{"compound": "triclinic CsMnP₆O₁₈", "space_group": "No. 2", "method": "HSE06 hybrid DFT", "sizes of the largest moments within atomic spheres (Mn) [μB]": 2.60, "sizes of the largest moments within atomic spheres (O) [μB]": 0.41}
{"compound": "tetragonal Cs₂CaCuCl₆", "space_group": "No. 139", "method": "HSE06 hybrid DFT", "sizes of the largest moments within atomic spheres (Cu) [μB]": 0.72}
{"compound": "rhombohedral PbTa₃(PO₄)₆", "space_group": "No. 146", "method": "HSE06 hybrid DFT", "sizes of the largest moments within atomic spheres (Pb) [μB]": 0.22}
{"compound": "rhombohedral nickel gallate (NiGa₂O₄)", "space_group": "No. 160", "method": "HSE06 hybrid DFT", "sizes of the largest moments within atomic spheres (Ni) [μB]": 1.69}
{"compound": "tetragonal Li₂CePuF₈", "space_group": "No. 82", "method": "HSE06 hybrid DFT", "sizes of the largest moments within atomic spheres (Pu) [μB]": 4.46, "sizes of the largest moments within atomic spheres (Ce) [μB]": 0.94}
{"compound": "Ra3CaU2O9", "space_group": "P-3m1", "method": "HSE06 hybrid DFT", "sizes of the largest moments within atomic spheres (U) [μB]": 0.86}
{"compound": "trigonal BiAlOsO₆", "space_group": "No. 149", "method": "HSE06 hybrid DFT", "sizes of the largest moments within atomic spheres (Os) [μB]": 0.89}
{"compound": "orthorhombic Pd₃GaO₆", "space_group": "No. 65", "method": "HSE06 hybrid DFT", "sizes of the largest moments within atomic spheres (Pd) [μB]": 0.31}
{"compound": "rhombohedral Fe₃Cm(BO₃)₄", "space_group": "No. 155", "method": "HSE06 hybrid DFT", "sizes of the largest moments within atomic spheres (Cm) [μB]": 6.49, "sizes of the largest moments within atomic spheres (Fe) [μB]": 4.07}
{"compound": "triclinic La₂Bi₇O₁₄", "space_group": "No. 1", "method": "HSE06 hybrid DFT", "sizes of the largest moments within atomic spheres (O) [μB]": 0.18}
{"compound": "In2GaI8", "space_group": "C2/m", "method": "HSE06 hybrid DFT", "sizes of the largest moments within atomic spheres (Ga) [μB]": 0.30}
{"compound": "trigonal CeVI₆", "space_group": "No. 162", "method": "HSE06 hybrid DFT", "sizes of the largest moments within atomic spheres (V) [μB]": 2.09, "sizes of the largest moments within atomic spheres (Ce) [μB]": 0.94}
{"compound": "orthorhombic MnTiO₄", "space_group": "No. 66", "method": "HSE06 hybrid DFT", "sizes of the largest moments within atomic spheres (Mn) [μB]": 2.61}
{"compound": "CdInVCl6", "space_group": "C2", "method": "HSE06 hybrid DFT", "sizes of the largest moments within atomic spheres (V) [μB]": 1.76}
{"compound": "AlNb4Te8", "space_group": "R3m", "method": "HSE06 hybrid DFT", "sizes of the largest moments within atomic spheres (Nb) [μB]": 0.67}
{"compound": "Ca₃Cr₂Si₃O₁₂ garnet", "method": "HSE06 hybrid DFT", "sizes of the largest moments within atomic spheres (Cr) [μB]": 2.48}
{"compound": "rhombohedral Sr₆Rh₅O₁₅", "space_group": "No. 155", "method": "HSE06 hybrid DFT", "sizes of the largest moments within atomic spheres (Rh) [μB]": 0.55}
{"compound": "orthorhombic Rb₃RuO₃", "space_group": "No. 63", "method": "HSE06 hybrid DFT", "sizes of the largest moments within atomic spheres (Ru) [μB]": 0.51, "sizes of the largest moments within atomic spheres (O) [μB]": 0.12}
{"compound": "trigonal RbMnSbCl₆", "space_group": "No. 149", "method": "HSE06 hybrid DFT", "sizes of the largest moments within atomic spheres (Mn) [μB]": 4.51}
{"compound": "orthorhombic BaGd₂CrO₅", "space_group": "No. 71", "method": "HSE06 hybrid DFT", "sizes of the largest moments within atomic spheres (Gd) [μB]": 6.93, "sizes of the largest moments within atomic spheres (Cr) [μB]": 2.30}
{"compound": "orthorhombic Ag₃CrF₈", "space_group": "No. 21", "method": "HSE06 hybrid DFT", "sizes of the largest moments within atomic spheres (Cr) [μB]": 2.32, "sizes of the largest moments within atomic spheres (Ag) [μB]": 0.57, "sizes of the largest moments within atomic spheres (F) [μB]": 0.19}
{"compound": "monoclinic NiSbO₂Cl", "space_group": "No. 11", "method": "HSE06 hybrid DFT", "sizes of the largest moments within atomic spheres (Ni) [μB]": 1.69}
{"compound": "TlMn3(CO3)4", "space_group": "R32", "method": "HSE06 hybrid DFT", "sizes of the largest moments within atomic spheres (Mn) [μB]": 4.23, "sizes of the largest moments within atomic spheres (Tl) [μB]": 0.25}
{"compound": "monoclinic Li₆Fe₅O₁₂", "space_group": "No. 5", "method": "HSE06 hybrid DFT", "sizes of the largest moments within atomic spheres (Fe) [μB]": 3.94, "sizes of the largest moments within atomic spheres (O) [μB]": 0.16}